| Compound | Symmetry | System | Method | Remark | Result |
|---|---|---|---|---|---|
| WYO4Br | C2/m | - | r2SCAN | - | ΔE_hull 5 meV atom⁻¹; crystal binding energy relative to isolated atoms 6.28 eV per atom; density 5.52 g/cm3; spin-orbit-corrected formation energy per atom -2.732 eV per atom |
| γ-InSe | R3m | Sb on Se's site, site 3a at 0 0 0.28, in the growth that favours it most | r²SCAN+rVV10 with HSE06 band edges | - | charge-state 0 formation energy (EF at the VB maximum) 1.35 eV; charge-state -1 formation energy (EF at the VB maximum) 1.51 eV |
| rock-salt gadolinium monotelluride | - | - | r²SCAN+rVV10 | - | dip position in the reflection spectrum 470 nm; minimum reflectance of the dip 11 % |
| BiCa2Sr2SbO | I4mm | - | r²SCAN and r²SCAN+rVV10 | signs depend on the cell's orientation | Pockels coefficient r13 1.14 pm/V; Pockels coefficient r51 0.06 pm/V; Pockels coefficient r33 0.02 pm/V |